Simulation summary

Na2BeS2 (Ibam) by hybrid DFT (HSE06) -> calculated lowest direct bandgap 4.81 eV, calculated E_gap with SO coupling 4.64 eV
La3PbC (Pm-3m) by DFT (r2SCAN) -> energy below which phonons contribute half of the electrical resistivity at 77 K 8.3 meV
Hf2CuAl3 (11-20) (R-3m) by DFT (r2SCAN) -> work function φ 4.32 eV
La3CuSiS7 (P63) by DFT (r2SCAN) -> maximum phonon wavenumber 561 cm⁻¹, highest zone-centre LO frequency 560 cm⁻¹, average phonon frequency 212 cm⁻¹, TD derived from the average phonon frequency 408 K, largest frequency gap in the phonon band structure 96 cm⁻¹, zero-point energy 39.5 meV atom⁻¹
Sc3MgZn2 (P4/mmm) by DFT (r2SCAN) -> 3d orbital population per Sc atom (occupied states) 2.1, EF-referenced center of mass of the occupied Sc 3d partial DOS -1.36 eV, 3d orbital population per Zn atom (occupied states) 9.9, EF-referenced center of mass of the occupied Zn 3d partial DOS -7.23 eV
Hg2SSe (Pmc21) by DFT (PBEsol) -> cell volume per atom 27.1 Å3/atom
CuZn2Au3Si2Te8 (P-4), temperature: 600, bands: hse06, carriers: holes, doping: 19 by strained cells' stresses (r2SCAN) -> input longitudinal modulus for the AMSET calculation 85 GPa
Sc8PtGa2 (C2/m) by DFT (r2SCAN) -> elastic shear modulus 33.8 GPa, E-modulus 87.8 GPa, ν 0.30, crystallographic density Dx 4.86 g/cm³, inverse volume compressibility 71.6 GPa, AU 1.1